Calculated properties

monoclinic Tl$_2$PmTbSe$_4$ (thallium promethium terbium selenide) (P2/m) | r²SCAN+rVV10 (remark: 4f levels left out) | theoretical E$_g$ 1.3 eV
monoclinic MgZn$_5$S$_2$Se$_4$ (Cm), -1.5% uniaxial strain along [001], other dimensions held | TASK | theoretical E$_g$ 3.3 eV
CeMn2SnO6 (R3) | r²SCAN+U | theoretical E$_g$ 1.2 eV
orthorhombic Na$_2$CdBr$_4$ (sodium cadmium bromide) (Cmmm) | r2SCAN meta-GGA | theoretical E$_g$ 3.8 eV
tetragonal AlB$_4$N$_5$ (I$\bar{4}$m2), -2.25% biaxial strain in the (001) plane, other dimensions held | HSE06 hybrid DFT | theoretical E$_g$ 4.5 eV
orthorhombic Ti$_2$OSe$_2$ (Pnma) | r²SCAN+rVV10 | theoretical E$_g$ 0.0 eV
LaPtI (P-3m1) | HSE06 hybrid DFT | theoretical E$_g$ 1.4 eV
hexagonal UCoGa intermetallic (P$\bar{6}$2m), +0.8% biaxial strain in the (0001) plane | TM | theoretical E$_g$ 0.0 eV; vs observed: unstrained UCoGa (ZrNiAl type, P-62m): band gap = 0 eV (a metal, no gap)